Compound  Symmetry  System  Method  Remark  Result
Mg6Ni2Ag  Immm, #71  -  r2SCAN meta-GGA  -  permittivity at 633 nm (ε1) -14; permittivity at 633 nm (ε2) 20
TlGeI3  Pnma, #62  -  r²SCAN+rVV10  -  highest phonon frequency 171 cm-1; highest longitudinal phonon frequency at gamma 171 cm-1; mean phonon frequency 68 cm-1; Debye temperature of the mean phonon frequency 130 K; widest phonon gap 0 cm-1; zero point energy 12.6 meV/atom
KAg2PS4  I-42m, #121  valence-band holes  HSE06 + spin-orbit coupling  -  highest power factor over relaxation time (with a coefficient of at least 100 microvolt per K, 300 K) 3.0 ×10¹⁰ W/(m K² s); highest power factor over relaxation time (with a coefficient of at least 100 microvolt per K, 600 K) 26 ×10¹⁰ W/(m K² s)
BaReCl6  R-3, #148  -  r²SCAN+rVV10  -  energy above hull 23 meV/atom; cohesive energy 3.94 eV/atom; density 4.02 g/cm³; formation energy with spin-orbit coupling -1.665 eV/atom
Pb2Ta2O7  Cmc21, #36  -  r2SCAN meta-GGA  -  density 9.47 g/cm³; energy above competing phases 36 meV/atom; cohesive energy 6.23 eV/atom
AlAsSiS  P3m1, #156  (0001) in-plane biaxial strain of +0.5%  rev-vdW-DF2  -  onset of strong absorption (10 per μm) 2.358 eV; reflectance at 589 nm 32.66 %; refractive index at 589 nm 3.650; extinction coefficient at 589 nm 0.249; refractive index at 193 nm 1.550; extinction coefficient at 193 nm 2.950
Fe4VSe5  C2221, #20  -  r²SCAN+rVV10  -  net moment 0.00 μB per atom
Y2Cu3Al  P63/mmc, #194  -  r2SCAN meta-GGA  -  colour CIELAB (L*) 81; colour CIELAB (a*) 2; colour CIELAB (b*) -1; colour CIELAB (C*) 2
AgCuTiTe3  C2/m, #12  -  HSE06 hybrid DFT  -  calculated least direct gap 0.71 eV
Ca2In on Si(001)  -  -  r²SCAN with HSE06 band edges  this method failed its lab check  electron barrier 0.23 eV; hole barrier 0.89 eV
BaSr3Ti4O12  I4mm  Lu on Ti's site  r²SCAN, against HSE06's band edges  -  defect's acceptor level, above the valence-band top 0.32 eV; defect's deepest level, from the nearer band edge 0.32 eV; peak of the defect's emission 1.98 eV; defect's classical barrier to capture 0.94 eV
Zr2NbB4  Immm, #71  -  DFT-LDA  -  density of states within about 0.2 eV of the Fermi level 0.373 states/eV per atom
BeCN2  I-42d  P on N's site  r²SCAN with HSE06 band edges  further charges may be stable  emission width at 300 K (hole capture at charge -2) 0.63 eV
La2Rh4PdSn3  P-4m2, #115  -  r2SCAN meta-GGA  -  mean Bader basin volume (La) 21.7 Å³; mean Bader basin volume (Rh) 21.1 Å³; mean Bader basin volume (Pd) 19.8 Å³; mean Bader basin volume (Sn) 20.9 Å³
P4/nmm LaOF(101) on I-42d AgAlSe2(101), fit 2  -  -  r²SCAN+rVV10  -  work of separation 0.709 J/m²; shortest distance across 1.72 Å; interface dipole -1.17 eV
Cs2LaGdS4  P-3m1, #164  -  r²SCAN+rVV10  -  mean Bader basin volume (Cs) 36.5 Å³; mean Bader basin volume (La) 21.1 Å³; mean Bader basin volume (Gd) 17.4 Å³; mean Bader basin volume (S) 33.5 Å³
MgMn3C  P4mm, #99  -  r2SCAN meta-GGA  -  plasma frequency 1.58 eV; rms Fermi velocity 1.81 ×10⁵ m/s; resistivity times mean free path 58.9 ×10⁻¹⁶ Ω m²; lowest plasma frequency 0.90 eV; highest plasma frequency 1.83 eV; resistivity times mean free path along best axis 46.0 ×10⁻¹⁶ Ω m²
Dy3NSe3  Pnma  -  r2SCAN meta-GGA  -  elastic constant (C44) 43.2 GPa; elastic constant (C55) 40.5 GPa; elastic constant (C66) 17.4 GPa
Th7Ru3  P63mc, #186  -  r2SCAN meta-GGA  -  bulk modulus 78 GPa
CoNiP  Pnma, #62  -  r2SCAN meta-GGA  -  nearest neighbours (Ni–P) 2.13 Å; nearest neighbours (Co–P) 2.23 Å
Ba2PbPuO6  Fm-3m, #225  -  r²SCAN+U  -  volume 16.5 Å³ per atom
Y2BiRuO8  Cmmm, #65  -  r2SCAN meta-GGA  -  electron density of states mass 7.5 m_e; effective density of conduction states at 300 K 5.2e+20 per cm³; distance to the next conduction band of its spin 0.38 eV; hole mass 39 m_e; hole density of states mass 22 m_e; effective density of valence states at 300 K 2.5e+21 per cm³
CaAuSb(0001)  P63/mmc, #194  terminated by half a plane of Ca over AuSb  r2SCAN meta-GGA  -  tensile surface stress averaged over directions -0.4 N/m
C12H16Cl2O2  P21/c, #14  -  r²SCAN + spin-orbit coupling  -  valence spin splitting 0.00 meV; valence spin splitting coefficient α 0.00 eV Å; conduction spin splitting 0.00 meV; conduction spin splitting coefficient α 0.00 eV Å
Cs2NiBi2  Cmcm, #63  -  PET-OMat-S (machine-learned potential)  without LO-TO splitting  top optical phonon 226 cm⁻¹
NaSnBi3  P21/m  -  r2SCAN meta-GGA  -  energy of formation -0.09 eV per atom
CuMg2V2O8  P21/c  -  r2SCAN meta-GGA  -  bulk modulus 117 GPa
monolayer MoSeS stacked on monolayer ZrSeS  -  -  r²SCAN+rVV10 with HSE06 band edges  this method failed a lab check: barrier for holes  hole barrier from the lower sheet into the upper 0.060 eV
Rh2AuZn3  Cmmm  -  HSE06 hybrid DFT  -  lowest optical phonon at the zone centre (negative if imaginary) 78.76 cm⁻¹
RbScPuCl6  P-31c  -  r²SCAN+rVV10  -  nearest neighbours (Sc–Cl) 2.52 Å; nearest neighbours (Pu–Cl) 2.81 Å; nearest neighbours (Rb–Cl) 3.22 Å
F-43m InAs(110) covered by Fm-3m Rb2Te(110)  -  -  r²SCAN+rVV10  -  work of separation 0.52 J/m²; shortest distance across 2.85 Å; interface dipole -1.84 eV
CrRhF6  P-31c, #163  -  r2SCAN meta-GGA  doubtful  mean electron mass 2.10 electron masses